When FeZrTaO6 [P42nm] is calculated with spin-polarised G0W0 from r2SCAN (with PBEsol+U's spin-orbit coupling added), the exchange splitting of the conduction band edge from G0W0 on top of r2SCAN including spin-orbit coupling is 0.00 eV, the r2SCAN+G0W0 band gap with SOC is 3.41 eV and the spin-orbit-corrected offset of the lowest empty d level above E_C in single-shot GW starting from r2SCAN is 0.00 eV.